Calculated properties

When amorphous Ge44As20Te36 is calculated with r²SCAN+rVV10 (remark: a learned potential made the glass), the harmonic heat capacity (500 K) is 0.265 J/(g K) and the harmonic heat capacity (600 K) is 0.266 J/(g K). We ran r2SCAN on Sm2O2S (P-3m1) and found that its strongest infrared line is 361 cm-1, its strongest infrared line's intensity is 1852 km/mol, its total infrared intensity is 3772 km/mol and its highest polar longitudinal frequency is 544 cm-1. We ran PBEsol on the (100) surface of Pb3Sn2SSe4 (I4/mmm) (4.2 Å film) and found that its surface electron affinity is 3.43 eV. When holes in the valence band of orthorhombic CuInHfS$_{4}$ (Imma) is calculated with r²SCAN+SOC (remark: The undoped crystal's own electrons and holes change the coefficient by 10 μV/K or more up to 10¹⁸ per cm³ at 600 K and up to 10¹⁹ at 900 K, and the second set's often at heavier doping and lower temperature too. Those values, of which some even have their sign reversed, hang on the gap, and on giving electrons and holes the same relaxation time. r2SCAN usually makes a gap too narrow. HSE06 gives these bands a gap of 1.29 eV), the Seebeck coefficient at 900 K (doping 1e+18 per cm³) is -123 μV/K, the Seebeck coefficient at 900 K (doping 1e+19 per cm³) is 226 μV/K, the Seebeck coefficient at 900 K (doping 1e+20 per cm³) is 366 μV/K and the Seebeck coefficient at 900 K (doping 1e+21 per cm³) is 184 μV/K. When tetragonal CsRbGeCl$_{4}$ (I4mm) is calculated with LDA, the volume is 30.0 Å³ per atom. When monoclinic K$_{3}$NpV$_{2}$S$_{6}$ (C2/m) is calculated with r2SCAN, the plasma frequency is 0.32 eV, the rms Fermi velocity is 0.42 ×10⁵ m/s, the resistivity times mean free path is 214 ×10⁻¹⁶ Ω m², the lowest plasma frequency is 0.26 eV, the highest plasma frequency is 0.35 eV and the resistivity times mean free path along best axis is 168 ×10⁻¹⁶ Ω m². When amorphous Hf$_{0.63}$La$_{0.32}$Ta$_{0.05}$O$_{1.865}$ is calculated with r²SCAN+rVV10 (remark: a learned potential made the glass), the density is 8.176 g/cm³, the Young's modulus is 111.529 GPa, the mean coordination of the cations is 6.452, the mean bond length is 2.231 Å and the formation energy is -3.724 eV/atom. We ran r2SCAN on monoclinic niobium pyrophosphate (NbP$_{2}$O$_{7}$) (P2$_{1}$) (at T = 600 K) and found that its frequency below which heat is carried (50%) is 62 cm-1 and its frequency below which heat is carried (90%) is 312 cm-1. When tetragonal Sr$_{2}$ScPd$_{4}$Ge$_{3}$ (P-4m2) is calculated with r2SCAN, the interband ε2 (0.5 eV) is 66, the interband ε2 (0.75 eV) is 46, the interband ε2 (1 eV) is 30, the interband ε2 (1.25 eV) is 22, the interband ε2 (1.5 eV) is 18 and the interband ε2 (2 eV) is 10. When ZnAl$_{2}$Se$_{4}$(100) with a Fe(100) overlayer is calculated with r²SCAN+rVV10 with HSE06 band edges (remark: this method failed a lab check: a barrier's change between two metals on one substrate), the electron barrier is 1.65 eV and the hole barrier is 1.57 eV. When monoclinic KPuSnS$_{3}$ (P2$_{1}$/m) is calculated with r²SCAN+rVV10, the hole mass (along b) is 0.67 m_e and the hole mass (at 2° from a) is 27 m_e. We ran r2SCAN on trigonal Co$_{2}$PtSb$_{6}$ (P-31m) and found that its reflectance (450 nm) is 63 %, its reflectance (550 nm) is 61 %, its reflectance (633 nm) is 57 % and its reflectance (650 nm) is 57 %. We ran r2SCAN on a self-trapped hole (STH) in titanite-type CaGe$_{2}$O$_{5}$ (C2/c) and found that its trapping energy is 0.87 eV, its level above valence band is 2.12 eV, its distortion energy is 1.25 eV and its hopping barrier is 0.34 eV. When trigonal W$_{31}$N$_{48}$ (P-31m) is calculated with r2SCAN, the shear modulus is 180 GPa and the Young's modulus is 438 GPa. When orthorhombic YCuSnSeS$_{2}$ (Cmcm) is calculated with r²SCAN shifted to the HSE06 gap, the computed onset above band gap is 0.61 eV, the onset of direct absorption at 10 per μm is 2.77 eV, the direct absorption at 589 nm is 0.00 per μm and the efficiency of an ideal solar cell 0.5 μm thick by direct absorption is 12.1 %. When orthorhombic Ba$_{2}$CrS$_{4}$ (Pnma) is calculated with r²SCAN+rVV10, the Curie temperature is 11 K, the mean field temperature is 33 K, the Curie Weiss temperature is 33 K, the magnon bandwidth is 17 meV, the spin wave stiffness is 11 meV Å² and the exchange stiffness is 0.05 pJ/m. We ran PBEsol on monoclinic K$_{2}$AcLuSe$_{4}$ (P2/m) and found that its lowest optical phonon at the zone centre (negative if imaginary) is 52.25 cm⁻¹, its mean electronic relative permittivity is 5.467 and its long-wavelength refractive index (mean over directions) is 2.338. When the (110) surface of Ra2CaWO6 (Fm-3m) (12.0 Å film) is calculated with PBEsol (remark: doubtful: the cell isn't fully relaxed), the surface electron affinity is 2.44 eV. We ran r²SCAN with HSE06 band edges on a vacant calcium site in monoclinic Ca$_{2}$Ge$_{3}$O$_{8}$ (C2/m) (remark: further charges may be stable) and found that its transition level above valence band (-1/-2) is 2.07 eV and its transition level below conduction band (-1/-2) is 2.99 eV. When electrons as charge carriers in rocksalt magnesium sulfide (Fm-3m) is calculated with r²SCAN+SOC, the highest power factor over relaxation time (300 K) is 7.7 ×10¹⁰ W/(m K² s), the highest power factor over relaxation time (600 K) is 21 ×10¹⁰ W/(m K² s) and the highest power factor over relaxation time (900 K) is 39 ×10¹⁰ W/(m K² s). We ran SevenNet-0 (machine-learned potential) on rhombohedral Sn$_{5}$S$_{2}$Se$_{2}$Te (R3m) (under 0.5 GPa pressure) and found that its volume is 27.8 Å³ per atom. We ran r²SCAN with HSE06 band edges on the vacancy in open-framework silicon (Si24) (site (0, 0.03, 0.09), multiplicity 8, Wyckoff letter f) (remark: In silicon so small a cell misses the pairing of the vacancy's bonds, so +1 comes out stable, which it isn't, and in r2SCAN the levels were 0.4 eV off) and found that its zero phonon line (hole capture at charge -1) is 0.71 eV, its relaxation energy (hole capture at charge -1) is 0.11 eV, its mean phonon energy (hole capture at charge -1) is 31 meV, its lower bound on the Huang Rhys factor (hole capture at charge -1) is 3.6, its classical barrier to nonradiative capture (hole capture at charge -1) is 0.82 eV and its emission peak if radiative (hole capture at charge -1) is 0.60 eV. We ran r2SCAN on the (010) surface of 2-MnP4 (P-1) (ending in P over P and Mn) and found that its surface energy is 1.02 J/m². When tetragonal La$_{5}$Ga$_{2}$Te (I4/mcm) is calculated with r2SCAN, the shear modulus is 18.2 GPa, the Young's modulus is 47.7 GPa, the Poisson ratio is 0.31, the density is 6.41 g/cm³ and the hydrostatic bulk modulus is 41.6 GPa.